Calculated properties

Task: estimate the DFT-r2SCAN result for BLi3O5Si (space group P1, no. 1).
Answer: unit cell volume 86.90 Å³ and number of atoms in the cell 10

Task: estimate the DFT-PBEsol result for SiGe5P8 (space group Cc).
Answer: unit cell volume (56 atoms) 1165 Å³ and volume per atom 20.81 Å³

Task: estimate the DFT-r2SCAN result for Ir2Pt3 (space group R-3m, no. 166).
Answer: unit cell volume (hexagonal axes, Z = 3) 223.8 Å³

Q: What does DFT-PBE give for O6Sn2TaTi (space group P4/mmm, no. 123)?
A: The unit cell volume is 129.7 Å³, the number of atoms in the cell is 10 and the volume per atom is 12.97 Å³.

Task: estimate the DFT-PBEsol result for LuSc5IrO12 (space group P1).
Answer: unit cell volume 216.8 Å³ and number of atoms in the cell 19

Q: What does MACE-MPA-0 (machine-learned potential) give for ordered TaW1.5Mo0.5 (space group Cmm2, no. 35)?
A: The unit cell volume is 200.3 Å³, the number of atoms in the cell is 12 and the volume per atom is 16.70 Å³.

Task: estimate the DFT-r2SCAN result for Ba2F4O3W (space group Cc, no. 9).
Answer: unit cell volume 629.6 Å³, number of atoms in the cell 40 and volume per atom 15.74 Å³

Task: estimate the PET-OMAD-S (machine-learned potential) result for Cl5Rb2Tl (space group I4mm, no. 107).
Answer: unit cell volume 532.5 Å³ and number of formula units Z 2

Task: estimate the DFT-PBEsol result for Hf3N4V (space group C2/m, no. 12).
Answer: unit cell volume 170.2 Å³ and number of formula units Z 2

Task: estimate the DFT-PBEsol result for WP (tungsten phosphide) (space group P63mc, no. 186).
Answer: unit cell volume (4 atoms) 63.45 Å³

Q: What does DFT-PBEsol give for Co3Ni7 (space group Amm2, no. 38)?
A: The unit cell volume is 207.5 Å³ and the number of formula units Z is 2.

Task: estimate the DFT-r2SCAN result for ordered HgS0.2Se0.8 (space group I-4, no. 82).
Answer: unit cell volume 576.1 Å³, number of atoms in the cell 20 and volume per atom 28.81 Å³

Q: What does DFT (LDA) give for cubic zirconia (space group Fm-3m, no. 225)?
A: The unit cell volume (12 atoms) is 126.8 Å³ and the volume per atom is 10.57 Å³.

Task: estimate the DFT-r2SCAN result for Ta5W5Mo2 (space group P4/mmm).
Answer: unit cell volume (Z = 1) 198.8 Å³

Q: What does DFT-PBE give for AgAlRuTa (space group I-4m2, no. 119)?
A: The unit cell volume is 128.2 Å³ and the number of formula units Z is 2.

Q: What does DFT-PBE give for AlC3Nb4 (space group P63/mmc, no. 194)?
A: The unit cell volume is 208.6 Å³, the number of formula units Z is 2 and the volume per atom is 13.04 Å³.